{"compound": "Ag2TiTe3", "space_group": "Cmc21", "method": "r2SCAN", "volume of the unit cell [Å³]": 756.4, "number of formula units Z": 4}
{"compound": "CdZn3SeTe2S", "space_group": "Pm", "method": "HSE06", "volume of the unit cell (8 atoms) [Å³]": 212.7}